DFT results

We ran HSE06 hybrid DFT on Cu₂Zn₃Ga₃ (#155) (on the lattice of Ag2Zn3Ga3) and found that its DOS near EF (about ±0.2 eV) is 0.149 states/eV per atom. We ran r2SCAN meta-GGA on AuNiS₂ (#13) and found that its DOS near EF (about ±0.2 eV) is 0.581 states/eV per atom, its shear modulus (VRH average) is 33.92 GPa, its VRH Young's modulus is 91.71 GPa, its νH is 0.352, its longitudinal sound velocity vl (polycrystalline) is 4.356 km/s and its polycrystalline shear wave velocity is 2.083 km/s. When CaZnAl (F-43m) is calculated with r2SCAN meta-GGA, the DOS near EF (about ±0.2 eV) is 0.882 states/eV per atom, the mean carrier speed at the Fermi energy is 3.552 10⁵ m/s, the direction-averaged ωp is 4.035 eV and the directionally averaged resistivity–mean free path product is 13.83 10⁻¹⁶ Ω m². When Zn₂Al (#225) is calculated with optB88-vdW, the DOS near EF (about ±0.2 eV) is 0.343 states/eV per atom and the mean carrier speed at the Fermi energy is 12.27 10⁵ m/s.